Calculated properties

According to HSE06, a S-on-O substitution (S_{O}) in La3ScO (space group R-3m) (substituted fraction x = 1/7) has an energy of substitution of 2.0 eV. At the N12 level, a Zn-on-Ga substitution (Zn_{Ga}) in HfCuGaAl (space group Pmmm) (substituted fraction x = 1/8) (remark: doubtful: it includes the strain energy of another functional's geometry) shows an energy of substitution of 0.8 eV. At the r2SCAN level, a Sn-on-Ga substitution (Sn_{Ga}) in Mg2AgGaTe4 (space group I-42m) (substituted fraction x = 1/4) shows an energy of substitution of 1.2 eV. According to r2SCAN, a W-on-Ni substitution (W_{Ni}) in FePt2Ni (space group P4/mmm) (substituted fraction x = 1/8) has an energy of substitution of 0.4 eV. At the PBEsol level, a Bi-on-S substitution (Bi_{S}) (site 2 of 3) in Cd3Zn4S3Te4 (space group R3m) (substituted fraction x = 1/9) (remark: doubtful: it relaxed to a cell whose proportions differ from the given one's by over 8%) shows an energy of substitution of 2.5 eV. According to PBEsol, Ag substituting for Mo in Ta2WMo (space group F-43m) (1 in 8) (remark: doubtful) has an energy of substitution of 2.1 eV. At the r2SCAN level, an Ag-on-Al substitution (Ag_{Al}) in MnAl (space group Pm-3m) (substituted fraction x = 1/16) shows an energy of substitution of 1.1 eV. At the r2SCAN level, a Pd-on-Pt substitution (Pd_{Pt}) in L12-ordered CrPt3 (substituted fraction x = 1/24) shows an energy of substitution of 0.2 eV. At the HSE06 level, Zr substituting for Nb in NbIr (space group P4/mmm) (1 in 16) shows an energy of substitution of -0.4 eV. According to HSE06, Se substituting for Sn in 2H-SnS2 (space group P-3m1) (1 in 9) (remark: doubtful: it includes the strain energy of another functional's geometry) has an energy of substitution of 2.8 eV. At the PBEsol level, a Te-on-P substitution (Te_{P}) (site 2 of 2) in ordered MgSiP1.5As0.5 (space group C2) (substituted fraction x = 1/12) shows an energy of substitution of 1.3 eV. At the PBEsol level, a Sb-on-W substitution (Sb_{W}) in WAlO4 (space group Cmmm) (substituted fraction x = 1/4) (remark: doubtful: two programs disagree under PBEsol) shows an energy of substitution of 2.2 eV. According to r²SCAN+D3(BJ)-ATM, Ge substituting for Au in AuIn2 (space group Fm-3m) (1 in 8) (remark: doubtful) has an energy of substitution of 1.3 eV. According to HSE06, an In-on-Al substitution (In_{Al}) in β-AgAlO2 (substituted fraction x = 1/8) has an energy of substitution of 4.7 eV. At the r2SCAN level, a Pd-on-Ni substitution (Pd_{Ni}) in Na2NiH4 (space group I4/mmm) (substituted fraction x = 1/9) shows an energy of substitution of -0.3 eV. According to HSE06, a Ta-on-In substitution (Ta_{In}) in phi-AgIn2 (space group I4/mcm) (substituted fraction x = 1/16) has an energy of substitution of 2.4 eV. At the r²SCAN+rVV10 level, a N-on-O substitution (N_{O}) (site 2 of 3) in ordered Ba0.5Ca0.5HfO3 (space group Imm2) (substituted fraction x = 1/18) shows an energy of substitution of 5.5 eV. At the HSE06 level, a C-on-Ge substitution (C_{Ge}) (site 3 of 3) in SnGe5Te6 (space group Pm) (substituted fraction x = 1/10) (remark: doubtful: it includes the strain energy of another functional's geometry) shows an energy of substitution of 4.5 eV. According to r²SCAN+SOC, a Sb-on-Sn substitution (Sb_{Sn}) in La4Sn3 (space group I-43d) (substituted fraction x = 1/12) has an energy of substitution of -1.0 eV. At the r2SCAN level, an Ag-on-Al substitution (Ag_{Al}) in MgAl2O4 (space group Cmcm) (substituted fraction x = 1/12) shows an energy of substitution of 9.9 eV. At the rMS-RPBEl level, a Li-on-Al substitution (Li_{Al}) in B8 AlAs (substituted fraction x = 1/18) (remark: doubtful: it includes the strain energy of another functional's geometry) shows an energy of substitution of 0.1 eV. At the HSE06 level, a Cd-on-Mg substitution (Cd_{Mg}) (next to 4 Ir and 10 Mg) in Mg6Ir2Ag (space group P-3m1) (substituted fraction x = 1/24) shows an energy of substitution of 0.2 eV. According to BLYP, a Si-on-C substitution (Si_{C}) (next to 1 Al and 3 W) in WAlC2 (space group P3m1) (substituted fraction x = 1/18) (remark: doubtful: it includes the strain energy of another functional's geometry) has an energy of substitution of 1.5 eV. According to HSE06, a Bi-on-Si substitution (Bi_{Si}) in Sc6PdSi2 (space group P31m) (substituted fraction x = 1/6) (remark: doubtful: the cells may differ in a second way, such as a distortion that only some of them made, so their differences needn't come from the stated change) has an energy of substitution of -0.2 eV.